DFT-r2SCAN gives monoclinic AlO₉V₃ (space group #15) a principal component of the electric field gradient at the aluminum site of 0.64 ×10²¹ V/m², an EFG asymmetry (Al) of 0.74, a magnitude of e²qQ/h at the Al site of 2.26 MHz and a highest pure quadrupole resonance frequency of aluminum of 0.625 MHz.
OFR2 predicts that hexagonal BSb₂Ti₆ (space group #189) has a mean atomic volume of 16 Å^3/atom.
r²SCAN+rVV10 predicts that ε-MoO₃ has an elastic tensor component C46 of 2.3 GPa.
r²SCAN+U gives monoclinic MnNd₂NiO₆ (space group #14) a magnitude of e²qQ/h at the Mn site of 3.43 MHz and a highest pure quadrupole resonance frequency of manganese of 0.959 MHz.